Ba4Cu [Pm-3m]; DFT-HSE06; νH: 0.243; longitudinal sound speed in the polycrystalline material: 2.439 km s⁻¹; isotropic aggregate VS: 1.422 km s⁻¹; θD from the mean sound velocity: 121.7 K